Simulation summary

Mg1 O3 V1 (P-1) | r2SCAN meta-GGA | volume of the unit cell: 99.70 Å³ | number of formula units Z: 2
Mg1 P2 Sn2 (R-3m) | r2SCAN+rVV10 | volume of the conventional unit cell (hexagonal axes, Z = 3): 333.2 Å³ | volume per atom: 22.21 Å³
Ga1 Sr1 Zn1 (Imm2) | r2SCAN meta-GGA | unit cell volume: 282.1 Å³ | number of formula units Z: 4
GdBrF (P63mc) | r2SCAN+rVV10 | unit cell volume (6 atoms): 130.1 Å³
manganese orthovanadate (P-1) | HSE06 hybrid DFT | unit cell volume (13 atoms): 173.5 Å³ | volume per atom: 13.35 Å³
Sc2Al (P63/mmc) | DFT (PBE) | unit cell volume: 128.0 Å³ | number of formula units Z: 2
Cd3 I4 Se2 Te1 (Pm) | HSE06 hybrid DFT | unit cell volume (10 atoms): 467.1 Å³
K1 Mo2 S6 (Fd-3m) | DFT (PBE) | cell volume (72 atoms): 1999 Å³ | volume per atom: 27.76 Å³
Mg1 O5 Zn4 (C2/m) | rigid-ion Morse (force field) | conventional cell volume (20 atoms): 182.9 Å³
uranium dioxide (Fm-3m) | vdW-DF-cx | unit cell volume (12 atoms): 155.0 Å³
Al4 Sr1 (I4/mmm) | PW91 | unit cell volume (Z = 2): 225.4 Å³
Ru1 Sc4 (R-3m) | r2SCAN meta-GGA | volume of the unit cell (hexagonal axes, 15 atoms): 314.0 Å³ | volume per atom: 20.93 Å³
C5 Hf1 Si4 (Imm2) | GFN1-xTB (tight binding) | volume of the unit cell (20 atoms): 243.2 Å³
cesium hexachlorotitanate (Fm-3m) | DFT (PBEsol) | conventional cell volume: 1057 Å³ | number of atoms in the cell: 36
As2 Ga2 In3 N3 (Imm2) | DFT (PBE) | unit-cell volume (Z = 2): 372.4 Å³
Ga2 Ni4 Sc1 Ti1 (Amm2) | r2SCAN meta-GGA | conventional cell volume: 218.3 Å³ | number of formula units Z: 2
LiZn4PBi2 (P4/mmm) | DFT (PBEsol) | unit cell volume (8 atoms): 211.9 Å³
Rb2CoO3 (C2/m) | r2SCAN+rVV10 | conventional cell volume (24 atoms): 455.8 Å³
Al1 Ga1 In1 P1 Sb2 (C222₁) | DFT (PBEsol) | unit cell volume: 658.1 Å³ | number of atoms in the cell: 24
ferric oxide (R-3c) | PET-OMat-S (machine-learned potential) | cell volume (hexagonal axes): 318.8 Å³ | number of atoms in the cell: 30
manganese telluride (Cmc2₁) | DFT (PBEsol) | unit cell volume (8 atoms): 232.0 Å³
Mo1 Re1 S4 (P-3m1) | r2SCAN+D3(BJ) | cell volume (Z = 2): 213.2 Å³ | volume per atom: 17.77 Å³
BeCuGaS3 (Cm) | r2SCAN meta-GGA | conventional cell volume (Z = 2): 205.4 Å³ | volume per atom: 17.11 Å³
CaMnOS (P63mc) | r2SCAN meta-GGA | unit cell volume: 142.2 Å³ | number of atoms in the cell: 8